Simulation summary

BaLaC4 [I41/amd] | r²SCAN | V/N: 19.6 Å3/atom